Calculated properties

Q: What does r2SCAN+U give for a neutral O vacancy in SnVO2 [C2/m] (O-rich)?
A: The defect formation energy (no ionic relaxation) is 5.37 eV and the Δμ_tot is 0.1 Bohr magnetons.

Q: What does r2SCAN give for a neutral Co vacancy in Co5Ir3 [C2/c] (site 8f at 0.25 0.04 0.74, Co-rich)?
A: The defect formation energy (no ionic relaxation) is 1.86 eV and the Δμ_tot is -1.5 Bohr magnetons.

Task: estimate the r2SCAN result for the point defect v_{Sr}^{0} in Cu2 O3 Sr1 [Cmmm] (Sr-rich conditions).
Answer: defect formation energy (no ionic relaxation) 8.40 eV and Δμ_tot 2 Bohr magnetons

Q: What does r2SCAN give for the point defect v_{Co}^{0} in C1 Co6 W6 [Fd-3m] (32e (0.21, 0.21, 0.21), Co-rich environment)?
A: The defect formation energy (no ionic relaxation) is 1.95 eV and the Δμ_tot is -1.8 Bohr magnetons.